First-principles data

Crystal & Space group & Theory & Remark & Total spin moment [μB/formula unit] \\
\hline
Bi8SnSe & #44 & r2SCAN+rVV10 & - & 0.00 \\
Pt2CoFeB2 & #42 & DFT (LDA) & another spin order may be lower & 3.24 \\
Co3NaO6 & #12 & DFT (r2SCAN) & - & 0.00 \\
BiCs3O4 & #62 & r2SCAN+rVV10 & - & 0.00 \\
GaSr4KAs2Te3 & #14 & r2SCAN+rVV10 & - & 0.00 \\
InCa2PN4 & #82 & DFT (r2SCAN) & - & 0.00 \\
Ho2Se3O9 & #176 & r2SCAN+rVV10 & 4f moments left out & 0.00 \\
YLaO2 & #166 & DFT-PBEsol & - & 0.00 \\